| compound | symmetry | system | method | remark | result |
|---|---|---|---|---|---|
| amorphous As$_{43}$Se$_{57}$ | - | - | r2SCAN+rVV10 | a learned potential made the glass | vibrational entropy at 300 K 5.03 k_B per atom; zero-point energy per atom 26.2 meV/atom |
| PbTiS$_{2}$Se$_{2}$ | P3m1 | in the SnTiS$_{2}$Se$_{2}$ lattice | PBEsol+DMFT | - | linear specific heat coefficient γ 2.382 mJ/(mol K²) |